DFT results

NiPdAs₄ [P2₁/c]; r²SCAN; average atomic basin volume of nickel from Bader analysis: 11.9 Å3; average atomic basin volume of palladium from Bader analysis: 16.6 Å3; average atomic basin volume of arsenic from Bader analysis: 18.5 Å3